DFT results

According to r2SCAN, phase III KNO3 has an effective hole mass parallel to the ab plane of 3.0 m_e and a c-axis hole mass mh,c of 14 m_e.